Computed values

Within HSE06 hybrid DFT, Ca4SnSe5 (#12) is found to have an ε_∞ of 6.26, a refraction index of 2.50, a double refraction of 0.048, a sub-gap reflectivity R of 0.184 and an electronic polarizability α_e of 39.8 Å³ per formula unit.
Within r2SCAN meta-GGA, glycine sodium nitrate (#9) is found to have an ε_∞ of 2.27, an ionic contribution to the dielectric constant of 3.53, a refraction index of 1.51, a double refraction of 0.139, a sub-gap reflectivity R of 0.041 and an electronic polarizability α_e of 10.5 Å³ per formula unit.
Cu2Nb8O21 (C2/m) was studied in HSE06 hybrid DFT, where its ε_∞ equals 6.03, its refraction index equals 2.45, its double refraction equals 0.099, its sub-gap reflectivity R equals 0.177 and its electronic polarizability α_e equals 51.0 Å³ per formula unit.
Within PBEsol+U, wolframite-type nickel molybdate is found to have an ε_∞ of 6.30, an ionic contribution to the dielectric constant of 10.9, a refraction index of 2.51, a double refraction of 0.218, a sub-gap reflectivity R of 0.185 and an electronic polarizability α_e of 9.69 Å³ per formula unit.